Computed values

[r2SCAN+SOC] MgTi2MnIr2Al2 (P-4m2): magnetocrystalline anisotropy constant = 1.00 MJ/m³, anisotropy energy E_ani = 0.74 meV per magnetic atom
[r2SCAN+SOC] Ni7Pt3 (C2/m, #12): magnetocrystalline anisotropy constant = 3.24 MJ/m³, anisotropy energy E_ani = 0.35 meV per magnetic atom, anisotropy field B_a = 12 T, dimensionless magnetic hardness (κ) = 3.00, upper limit of the energy product = 90 kJ/m³, spin magnetization μ₀M = 0.67 T
[r2SCAN+SOC] MgMn2RuC (P4/mmm, #123): magnetocrystalline anisotropy constant = -1.86 MJ/m³, anisotropy energy E_ani = -0.38 meV per magnetic atom
[r2SCAN+SOC] Na3CoGa3O8 (R-3m, #166): magnetocrystalline anisotropy constant = 0.076 MJ/m³, anisotropy energy E_ani = 0.076 meV per magnetic atom, spin magnetization μ₀M = 0.07 T
[r2SCAN+SOC] Mn2CuAu6 (P42/mnm, #136): magnetocrystalline anisotropy constant = 1.51 MJ/m³, anisotropy energy E_ani = 0.69 meV per magnetic atom, anisotropy field B_a = 5.5 T, dimensionless magnetic hardness (κ) = 2.00, upper limit of the energy product = 95 kJ/m³, spin magnetization μ₀M = 0.69 T
[r2SCAN+SOC] ScMn2Sn2 (I4/mmm, #139): magnetocrystalline anisotropy constant = -1.15 MJ/m³, anisotropy energy E_ani = -0.38 meV per magnetic atom, spin magnetization μ₀M = 0.84 T
[r2SCAN+SOC] LiAc3Co2O9 (P-3m1, #164): magnetocrystalline anisotropy constant = 0.034 MJ/m³, anisotropy energy E_ani = 0.019 meV per magnetic atom
[r2SCAN+SOC] Ta6MnFe (I4/mmm, #139): magnetocrystalline anisotropy constant = -0.90 MJ/m³, anisotropy energy E_ani = -0.37 meV per magnetic atom
[r2SCAN+SOC] Ba2InRuO6 (Fm-3m, #225): magnetocrystalline anisotropy constant = 0.14 MJ/m³, anisotropy energy E_ani = 0.12 meV per magnetic atom
[r2SCAN+SOC] ZrFeRh4Zn2 (P4/mmm): magnetocrystalline anisotropy constant = -0.47 MJ/m³, anisotropy energy E_ani = -0.33 meV per magnetic atom, spin magnetization μ₀M = 0.44 T
[r2SCAN+SOC] ZrCoZn2 (Cmcm, #63): magnetocrystalline anisotropy constant = 0.61 MJ/m³, anisotropy energy E_ani = 0.23 meV per magnetic atom
[r2SCAN+SOC] ThCr2Si2-type BaCo2As2 (I4/mmm, #139): magnetocrystalline anisotropy constant = 1.03 MJ/m³, anisotropy energy E_ani = 0.32 meV per magnetic atom
[r2SCAN+SOC] YFe4B (P6/mmm, #191): magnetocrystalline anisotropy constant = -1.14 MJ/m³, anisotropy energy E_ani = -0.14 meV per magnetic atom, spin magnetization μ₀M = 1.24 T